1. Zr₂VN (Immm, orthorhombic): PBEsol+DMFT electronic heat capacity coefficient γ 13.104 mJ/(mol K²)
2. alpha-Sr₂VO₄ (I4/mmm, tetragonal), -0.75% (001) biaxial strain: PBEsol+DMFT electronic heat capacity coefficient γ 31.395 mJ/(mol K²)
3. CaFeC (P4/nmm): PBEsol+DMFT electronic heat capacity coefficient γ 4.257 mJ/(mol K²)
4. Na3CrO4 (I-42m), (100) surface, 12.5 Å film: PBEsol+DMFT (remark: doubtful: the result may have an error that comes from the set-up or the analysis) electronic heat capacity coefficient γ 50.896 mJ/(mol K²)
5. RuRh₃(0001) slab (P6₃/mmc, hexagonal), film 4.3 angstroms in thickness: PBEsol+DMFT electronic heat capacity coefficient γ 30.256 mJ/(mol K²)
6. Al4PtNi (Cmmm): PBEsol+DMFT electronic heat capacity coefficient γ 5.880 mJ/(mol K²)
7. Ga2V2O7 (C2/m): PBEsol+DMFT electronic heat capacity coefficient γ 42.59 mJ/(mol K²)
8. Ni₂Cu₇Sn₃ (P3m1, trigonal): PBEsol+DMFT electronic heat capacity coefficient γ 9.41 mJ/(mol K²)
9. BaRu₂Ge₂ (Fddd, orthorhombic), +1.5% (010) biaxial strain: PBEsol+DMFT electronic heat capacity coefficient γ 3.955 mJ/(mol K²)
10. 1T-PdSe₂(11-20) slab, film 3.8 angstroms in thickness: PBEsol+DMFT electronic heat capacity coefficient γ 4.029 mJ/(mol K²)
11. PtPdCoNi3 (R3m): PBEsol+DMFT electronic heat capacity coefficient γ 135.30 mJ/(mol K²)
12. MnFe3P4 (Pmm2): PBEsol+DMFT electronic heat capacity coefficient γ 20.432 mJ/(mol K²)